Computed values

Within OFR2, trigonal Y3PdAg2 [P-3m1] is found to have a cell volume V of 133.9 Å³, a number of formula units Z of 1 and a volume per atom of 22.32 Å³.
triclinic Pb2HgCrO6 [P-1] was studied in DFT (r2SCAN), where its unit cell volume (Z = 2) equals 336.4 Å³.
Within DFT-PBEsol, orthorhombic HfTaCN [Pmm2] is found to have a unit cell volume (Z = 2) of 92.24 Å³.
hexagonal HfCu4In [P63mc] was studied in DFT (r2SCAN), where its unit cell volume (12 atoms) equals 173.0 Å³.
Within SevenNet-0+D3(BJ) (machine-learned potential), KScSn2O6 [Amm2] is found to have a cell volume of 269.7 Å³ and a number of atoms in the cell of 20.
monoclinic Tl2Cd2GaTa3O14 [C2/m] was studied in r2SCAN+rVV10, where its volume of the conventional unit cell (44 atoms) equals 542.1 Å³.
Within EAM (force field), rhombohedral ZrFe4Co [R3m] is found to have a cell volume V (hexagonal axes, Z = 3) of 227.4 Å³.
Within DFT (r2SCAN), orthorhombic Ti2W3N5 [Amm2] is found to have a volume of the conventional unit cell of 394.4 Å³, a number of atoms in the cell of 40 and a volume per atom of 9.860 Å³.
Within vdW-DF3-opt2, orthorhombic LaYIn2O6 [Pmn21] is found to have a unit cell volume of 271.6 Å³ and a number of formula units Z of 2.
Within SevenNet-l3i5+D3(BJ) (machine-learned potential), orthorhombic Cs2AgAuCl5F [Fmm2] is found to have a conventional cell volume (Z = 4) of 1127 Å³.
Within vdW-DF3-opt2, cubic Sc3GaO [Pm-3m] is found to have a conventional cell volume (5 atoms) of 80.51 Å³.
Within PET-OMat-S (machine-learned potential), monoclinic Be6TeSe5 [Cm] is found to have a unit-cell volume of 437.0 Å³ and a number of formula units Z of 2.
Within DFT (r2SCAN), tetragonal YScAg4 [P4/mmm] is found to have a cell volume V of 119.3 Å³ and a number of formula units Z of 1.
Within r2SCAN+D4, monoclinic Cd(IO3)2 [P21/c] is found to have a cell volume V of 266.8 Å³ and a number of formula units Z of 2.
monoclinic IrSiAsP [P21/c] was studied in DFT (r2SCAN), where its cell volume V (Z = 4) equals 267.7 Å³.
Within WC, cubic Ba2TiSnO6 [Fm-3m] is found to have a conventional cell volume of 537.9 Å³ and a number of formula units Z of 4.